Crystal	Symmetry	Case	Theory	Remark	Result
V2OF4	C2/c	at 300 K	r2SCAN+U	-	κ_L ∥ a (within one 100 nm grain) 5.4 W m⁻¹ K⁻¹; κ_L ∥ b (within one 100 nm grain) 5.3 W m⁻¹ K⁻¹; single-grain lattice thermal conductivity κ_l (c axis, 100 nm grain) 7.3 W m⁻¹ K⁻¹
Fe(SO4)F	C2/c, monoclinic	-	r2SCAN+U	-	hole effective mass at 25° from the c axis 3.6 mₑ; hole mass along the b-axis 12 mₑ; effective hole mass along a direction tilted 25° from the normal to the b–c plane 20 mₑ
AuSb3	Cmmm, orthorhombic	-	r2SCAN+rVV10	-	absorption cross section per unit volume of a small sphere in water from 400 to 700 nm 5.1 μm²/μm³; absorption cross section per unit volume of a small sphere in water from 700 to 1350 nm 1.0 μm²/μm³
La6Si2AsTe3	C2/m	-	r2SCAN+rVV10	-	C11 137 GPa; C12 19.8 GPa; C13 25.6 GPa; C22 107 GPa; C23 57.1 GPa; C33 100 GPa
Ca3Ag5	P-62m, hexagonal	-	r²SCAN	metallic, and in good metals electrons carry most of the heat	K/μ 2.50; longitudinal sound velocity 3.64 km s⁻¹; v_t 1.86 km s⁻¹; average sound velocity 2.08 km s⁻¹; Debye temperature (Θ_D) 215 K; κ_L,min 0.49 W m⁻¹ K⁻¹
Ca2Au3Ga4	Cmce	-	r²SCAN	-	plasma frequency 4.24 eV; rms Fermi velocity ⟨v_F²⟩^(1/2) 5.87 ×10⁵ m/s; ρ_0 × λ 17.4 ×10⁻¹⁶ Ω m²; lowest plasma frequency ω_p 3.62 eV; largest principal plasma frequency 4.81 eV; resistivity–mean free path product along the best axis 13.8 ×10⁻¹⁶ Ω m²
CrMnB3	Cmcm	-	r²SCAN	-	C11 407 GPa; C12 73.0 GPa; C13 117 GPa; C22 582 GPa; C23 93.3 GPa; C33 566 GPa
Sc8ZrN6	R-3	-	Meep, on r2SCAN	-	extinction ratio of the wire-grid polariser at a wavelength of 365 nm 7.6 dB; optical transmission through the wire-grid polarizer (WGP) at 365 nm 66 %
YNbSe4	C2/c, monoclinic	+2.25% biaxial strain in the (100) plane, other dimensions held	MACE-MPA-0 (machine-learned potential)	-	energy relative to the unstrained structure 8.380 meV atom⁻¹; average of the two in-plane principal stresses (tension taken as positive) 2.270 GPa
HfTi2Fe6Sn3	Immm, orthorhombic	-	LDA	doubtful: it includes the strain energy of another functional's geometry	formation energy referenced to the Fm-3m phases of TiFe2Sn and HfFe2Sn 7.565 meV atom⁻¹
zinc-blende MgTe	-	Li_i center, in the growth that favours it most	r2SCAN+rVV10 with HSE06 band edges	-	formation energy at the VBM for charge state +1 -1.73 eV; formation energy at the VBM for charge state 0 1.55 eV; formation energy at the VBM for charge state -1 5.16 eV
FeSi4P4	P1, triclinic	Va_P center, site 1a at 0.76 0.64 0.56	r2SCAN with HSE06 band edges	further charges may be stable	300 K emission peak width (FWHM) for capture of a VBM hole by the 0 charge state 0.26 eV
C6H4Se4	P2_1/c, monoclinic	on the lattice of C6H4S4	M08-HX	-	computed E_gap 4.07 eV
Sr2Au3In	Fmmm, orthorhombic	-	r²SCAN	-	R(450 nm) 55 %; R(550 nm) 55 %; R(633 nm) 55 %; R(650 nm) 56 %
Sr4SnN4	P-1, triclinic	-	AMSET without the carriers' screening of phonons (r2SCAN's bands fitted to HSE06's, with spin-orbit coupling)	-	AMSET-calculated hole mobility μ_h at 600 K 1 cm² V⁻¹ s⁻¹; (S²σ)_max for hole doping (AMSET, T = 600 K) 2.8 μW/(cm K²); AMSET thermopower at 600 K for 10¹⁹ cm⁻³ hole doping 512 μV/K; p-type zT_max at 600 K for an assumed κ_lat 0.16; AMSET-calculated p-type mobility at 600 K along the axis with the second-highest mobility 1 cm² V⁻¹ s⁻¹; 1/τ_POP (holes, pure crystal, 600 K) 434.2 per ps
AgAuCu4	Amm2, orthorhombic	1 + 1 superlattice	HSE06	-	average DOS within approximately ±0.4 eV of the Fermi level 0.229 states/eV per atom
ZrV2Ga2	I4/mmm, tetragonal	-	r²SCAN	-	optical dielectric constant (real part, 633 nm) 6.7; imaginary part of the dielectric function at 633 nm 25
K2Na2Sm4Ta2O13	C2/c, monoclinic	-	r²SCAN	-	E(VB) − E(VB−1) 0.00 eV
PbHg3S2Te2	Amm2	-	PET-OMAD-S (machine-learned potential)	-	lowest Γ-point phonon frequency excluding acoustic modes (imaginary reported as negative) 13.79 1/cm
SrZrGeO5	C2/c, monoclinic	-	r²SCAN	-	C11 164 GPa; C12 66.0 GPa; C13 54.4 GPa; C22 263 GPa; C23 79.3 GPa; C33 186 GPa
Ba6PtAu2	P21/c	-	r²SCAN	-	formation enthalpy -0.61 eV per atom
OsOF5	Pna2_1, orthorhombic	-	r2SCAN+rVV10	-	electron density-of-states effective mass 11 mₑ; electron effective density of states (Nc) at 300 K 9.1e+20 cm⁻³; energy of the next same-spin conduction band above the lowest conduction band 0.00 eV; energy separation to the opposite-spin conduction band minimum 0.05 eV; effective mass of a hole (m*_h) 40 mₑ; m*_DOS,h 16 mₑ
Ba3Cu4Si4	C2/m, monoclinic	-	r²SCAN	-	bulk modulus B 42 GPa
BiAlO3	P4mm, tetragonal	-	mBEEF	-	computed E_gap 2.33 eV